First-principles data

strontium tin oxide (Sr6SnO8) [Fm-3m]
functional: r2SCAN meta-GGA
phonon thermal conductivity κph in the direction where it is highest, from the Boltzmann equation with r2SCAN at room temperature: 5.39 W/m-K
lattice thermal conductivity enhancement on isotopic purification at room temperature (r2SCAN): 0.68 %

tungsten telluride (WTe2) [R3m]
functional: r2SCAN+rVV10
phonon thermal conductivity κph in the direction where it is highest, from the Boltzmann equation with r2SCAN at room temperature: 27.33 W/m-K

MgInGaO4 [R3m]
functional: r2SCAN meta-GGA
phonon thermal conductivity κph in the direction where it is highest, from the Boltzmann equation with r2SCAN at room temperature: 22.94 W/m-K

calcium zinc phosphide (CaZn2P2) [P-3m1]
functional: r2SCAN+rVV10
phonon thermal conductivity κph in the direction where it is highest, from the Boltzmann equation with r2SCAN at room temperature: 7.99 W/m-K